First-principles data

At the r2SCAN level, Ba2Ag6SnPb (space group Amm2) (remark: doubtful: the cell and its end members may not have kept one structure) shows an enthalpy of mixing ΔH_mix from the I4mm end members BaAg3Sn and BaAg3Pb of -0.780 meV/atom.